{"formula": "MnNiSe2", "sg": "P-3m1", "xc": "r²SCAN", "3d orbital population per Ni atom (occupied states)": 8.6, "VBM-referenced center of mass of the occupied Ni 3d partial DOS [eV]": -2.70, "3d orbital population per Mn atom (occupied states)": 5.4, "VBM-referenced center of mass of the occupied Mn 3d partial DOS [eV]": -3.40, "4p orbital population per Se atom (occupied states)": 4.9, "VBM-referenced center of mass of the occupied Se 4p partial DOS [eV]": -3.83}
{"formula": "Bi4Si3", "sg": "P-43m", "xc": "PET-OMat-S (machine-learned potential)", "isotropic shear modulus μ (Hill approximation) [GPa]": 16.20, "modulus of elasticity (Hill average) [GPa]": 42.21, "elastic constant C11 [GPa]": 49.80, "elastic constant C12 [GPa]": 28.52, "elastic constant C44 [GPa]": 21.48, "Poisson's ratio from the Hill-averaged bulk and shear moduli": 0.302}
{"formula": "CoFrO4P", "sg": "Pna2_1", "xc": "r²SCAN+U", "paramagnetic Curie–Weiss temperature [K]": -7.7}
{"formula": "Te2Y", "sg": "P4/nmm", "xc": "PBEsol + spin-orbit coupling", "superconducting energy gap [meV]": 0.056, "λL [nm]": 51, "superconducting coherence length [nm]": 2900, "phonon-enhanced Sommerfeld coefficient [mJ/(K² mol of formula units)]": 1.9, "DOS at EF summed over both spin channels [per eV per atom]": 0.19, "plasma frequency [eV]": 4.7}
{"formula": "Si0.15625Ge0.84375/Si0.75Ge0.25 heterojunction (substrate: Si(110))", "xc": "HSE06 + spin-orbit coupling", "CBO (Si0.75Ge0.25 relative to Si0.15625Ge0.84375) [eV]": -0.077, "VBO (Si0.15625Ge0.84375 relative to Si0.75Ge0.25) [eV]": 0.622, "calculated band gap Eg of Si0.15625Ge0.84375 [eV]": 0.362, "calculated band gap Eg of Si0.75Ge0.25 [eV]": 0.907}
{"formula": "DyGePd", "sg": "Imm2", "xc": "r²SCAN", "elastic tensor component C44 [GPa]": 47.6, "elastic tensor component C55 [GPa]": 60.8, "elastic tensor component C66 [GPa]": 45.7}
{"formula": "ilmenite-type lithium metaarsenate", "case": "p-type transport", "xc": "r²SCAN + spin-orbit coupling", "S (900 K, doping 1e+18 cm⁻³) [μV/K]": 911, "S (900 K, doping 1e+19 cm⁻³) [μV/K]": 713, "S (900 K, doping 1e+20 cm⁻³) [μV/K]": 515, "S (900 K, doping 1e+21 cm⁻³) [μV/K]": 317}
{"formula": "GePb4S5", "sg": "I4", "case": "-2.4% biaxial strain in the (001) plane, other dimensions held", "xc": "GGA-PBEsol", "median optical transition energy [eV]": 2.287, "energy relative to the unstrained structure [meV atom⁻¹]": 15.88, "average in-plane normal stress (+ tensile, − compressive) [GPa]": -4.422}